Computed values

orthorhombic SnGeO4 (010) (Cmmm, #65), 13.3 Å slab by GGA-PBE → surface ionization potential 7.42 eV
MoSe2, sheet by GGA-PBEsol → ionization potential 5.36 eV
FeSbS (P21/c), (010) surface, no spin by r2SCAN+rVV10 → surface ionization potential 4.88 eV
trigonal GaAlP2 (11-20) (P3m1, #156), 11.7 Å slab by GGA-PBE → surface ionization potential 5.57 eV
WSeTe, ultrathin sheet, 2L, θ = 180°, Te atop W by r²SCAN (remark: doubtful) → ionization potential 5.48 eV
Ga2SeS, sheet by LDA (remark: doubtful) → ionization potential 6.21 eV
Mg2ZnI6 (P-31m), (0001) surface by r2SCAN+rVV10 → surface ionization potential 6.63 eV
tetragonal bismuth oxyselenide (101) (I4/mmm, #139), 3.7 Å slab by GGA-PBE → surface ionization potential 4.96 eV; vs measured: Bi2O2Se (I4/mmm): surface ionisation energy 5.1 eV (n-type, valence band level)
BiSbSTe2, sheet, two layers, parallel, Te over Sb by PBE+D3(BJ) (remark: doubtful) → ionization potential 4.87 eV
bismuth trichloride, ultrathin sheet, biaxial strain ε∥ = -1.2% by GGA-PBE → ionization potential 7.38 eV
Na3As-type lithium phosphide (11-20), 4.2 Å slab by HSE06@PBE → surface ionization potential 3.55 eV
rhombohedral Ga5As4Sb (11-20) (R3m, #160), 8.3 Å slab by AM05 → surface ionization potential 4.75 eV
monoclinic InGaO3 (100) by r2SCAN+rVV10 → surface ionization potential 6.96 eV
orthorhombic SrCaSi (001) (Pnma, #62), 9.0 Å slab by GGA-PBEsol → surface ionization potential 2.51 eV
Al2BAs3 (P3m1), (11-20) surface, 7.7 Å film by GGA-PBEsol → surface ionization potential 5.20 eV
InBNAs (R3m), (11-20) surface, 3.5 Å film by GGA-PBE → surface ionization potential 5.07 eV
orthorhombic YSc2N3 (010) (Immm, #71), 9.4 Å slab by GGA-PBEsol → surface ionization potential 3.39 eV
Hg6Si2O7, ultrathin sheet by GGA-PBE → ionization potential 5.65 eV
rhombohedral MgZn4Te5 (11-20) (R3m, #160), 8.7 Å slab by GGA-PBEsol → surface ionization potential 5.32 eV
Al2SeS, ultrathin sheet, lattice fixed to that of Ga2SeS by GGA-PBEsol (remark: doubtful) → ionization potential 5.98 eV
cubic strontium fluoride (111), 16.6 Å slab by HSE06@PBE → surface ionization potential 9.53 eV; vs measured: SrF2 (Fm-3m): surface ionisation energy 10.96 eV (printed as work function, Fermi energy plus half the gap)
SnGe3 (R3m), (11-20) surface, 4.2 Å film, hydrogen-capped by GGA-PBEsol → surface ionization potential 4.90 eV
trigonal Ga3AlAs4 (11-20) (P3m1, #156), 10.0 Å slab by LDA → surface ionization potential 5.31 eV
tetragonal Pb4TeSSe2 (110) (P4mm, #99), 6.1 Å slab by HSE → surface ionization potential 4.64 eV